Simulation summary

According to r2SCAN+U, Ga2CrO5 (space group C2/m) has a ρ of 5.59 g/cm^3, an energy relative to competing phases of 22 meV atom⁻¹ and a density of states at the Fermi level of 0.05 per eV per atom.
According to r2SCAN, Ni2Rh7 (space group P-31m) has a K0 of 257 GPa.
At the r2SCAN level, Ag2IrWO6 (space group P2_1/m) shows a ρ of 7.37 g/cm^3, an energy relative to competing phases of 126 meV atom⁻¹ and a cohesive energy of 4.93 eV/atom.
At the r2SCAN level, La2Au7Al12 (space group P-3) shows a DOS(EF) of 0.33 per eV per atom.
At the r2SCAN+rVV10 level, zinc-blende AlP (space group F-43m) (no spin) shows a formation energy per atom of -0.73 eV/atom. Measurements on AlP (F-43m) find a formation enthalpy of -39.8 kcal/mol (298 K).
At the HSE06 level, a F substitutional on O (FO) in Ag2InGaO4 (space group P-3m1) (site 2d at 1/3 2/3 0.42) shows a (1+/0) charge transition level above the VBM of 1.70 eV and a (1+/0) charge transition level below the CBM of 0.05 eV.
According to r2SCAN+U, RbNa2CeCl6 (space group R3) has a Ce atomic magnetic moment μ(Ce) of 0.99 μB.
According to r2SCAN with HSE06 band edges, W on V's site in Ba3(VO)2(PO4)4 (space group P-1) (remark: further charges may be stable) has an unpaired electron count at charge +1 of 0.00 and an unpaired electron count at charge 0 of 1.
According to r2SCAN, KBaMn3GaAs4 (space group P2) has a ρ of 5.00 g/cm^3 and a cohesive energy of 3.46 eV/atom.
According to r2SCAN+rVV10, Tl2PbI2Br2 (space group I4/mmm) has a Pb–Br nearest-neighbor distance of 2.89 Å, a Pb–I nearest-neighbor distance of 3.16 Å and a Tl–I nearest-neighbor distance of 3.27 Å.
At the r2SCAN+rVV10 level, a La (0001) (P6_3/mmc)/CaMoO4 (112) (I4_1/a) stack shows a shortest interatomic distance across the interface of 2.25 Å and an interface dipole potential of -0.712 eV.
At the r2SCAN+rVV10 with HSE06 band edges level, the K2S (111) (Fm-3m)/CsS (010) (Immm) interface shows a VBO (K2S relative to CsS) of -0.167 eV and a CBO (K2S relative to CsS) of 0.485 eV.
According to r2SCAN + spin-orbit coupling, electrons in ZnO (space group P63mc) has a maximum PF/τ at room temperature of 1.6 ×10¹⁰ W/(m K² s).
At the r2SCAN level, VZn2 (space group Cmcm) shows a free-carrier plasma frequency of 3.38 eV, a vF,rms of 4.17 ×10⁵ m/s, a ρ0λ product of 19.2 ×10⁻¹⁶ Ω m², a lowest Drude plasma frequency of 2.39 eV, a largest intraband plasma frequency of 4.06 eV and a ρλ product along the best axis of 13.0 ×10⁻¹⁶ Ω m².
At the a dielectric-dependent hybrid + spin-orbit coupling level, the BaxCa1−xSnO3 (x = 0.5)/SrHfO3 heterojunction, (001) orientation, at the in-plane lattice constant of KTaO3 shows a VBO (Ba0.5Ca0.5SnO3 relative to SrHfO3) of -0.285 eV, a computed energy gap of Ba0.5Ca0.5SnO3 of 4.21 eV and a computed energy gap of SrHfO3 of 6.31 eV.
At the r2SCAN level, NbAgGa2 (space group P4/mmm) shows a highest nuclear quadrupole resonance frequency of gallium of 20.0 MHz.
According to rVV10, Sc2SiGeSe6 (space group R3) has a formation energy per atom of -0.98 eV/atom.
According to r2SCAN, BaBAsO5 (space group P3121) (remark: signs depend on the cell's orientation) has a linear electrooptic coefficient r41 (ionic term) of -0.62 pm/V and a linear electrooptic coefficient r11 (ionic term) of 0.40 pm/V.
According to r2SCAN, Ti3Nb2C3N2 (space group R3m) has a λ⟨ω²⟩ (r2SCAN, with any SOC correction) of 410 meV² and a r2SCAN logarithmically averaged phonon energy ħω_log, with the spin-orbit coupling correction if any of 38.6 meV.
At the HSE06 + spin-orbit coupling level, conduction electrons in molybdenum ditelluride (space group P-6m2) shows a Seebeck coefficient (1e+18 cm⁻³ doping, 300 K) of -590 μV K⁻¹, a Seebeck coefficient (1e+19 cm⁻³ doping, 300 K) of -393 μV K⁻¹, a Seebeck coefficient (1e+20 cm⁻³ doping, 300 K) of -206 μV K⁻¹ and a Seebeck coefficient (1e+21 cm⁻³ doping, 300 K) of -68 μV K⁻¹.
At the PBEsol level, AlTaGe (space group P4/nmm) (on the lattice of MgTaGe) shows a ρλ along the c-axis of 22.17 10⁻¹⁶ Ω m².
At the MS1 level, OsPd8 (space group I4/mmm) shows a net magnetic moment μ of 0.20 Bohr magnetons per atom.
According to vdW-DF-cx, HfPdCuSi2 (space group I-4m2) has a lowest zone-centre optic mode frequency (negative when imaginary) of 115.8 cm-1.
At the r2SCAN+rVV10 level, MnZrSe3 (space group P2_1/m) shows a manganese electric field gradient (Vzz) of -1.24 ×10²¹ V/m², a quadrupole asymmetry parameter for manganese of 0.47, a Mn quadrupolar coupling magnitude of 9.92 MHz, a highest nuclear quadrupole resonance frequency of manganese of 2.86 MHz, a zirconium electric field gradient (Vzz) of 1.62 ×10²¹ V/m² and a quadrupole asymmetry parameter for zirconium of 0.72.